Computed values

* RbTlCuCl5 [C2/c]: r²SCAN+U+rVV10 E above hull 49 meV per atom, mass density 3.96 g/cm3, energy of formation including the spin-orbit interaction -1.181 eV/atom
* MgNiGa5 [P4/mmm, tetragonal]: PBEsol V/N 16.2 Å3/atom
* AuNO2F6 [P2/m, monoclinic], 1 GPa: rVV10 wavenumber of the lowest-lying optical phonon at the Brillouin zone centre (negative if imaginary) 31.98 1/cm
* C13H13NO3 [P-1, triclinic]: r²SCAN+rVV10 number of electrons in occupied 2p states per N atom 3.0, VBM-referenced center of mass of the occupied N 2p partial DOS -5.94 eV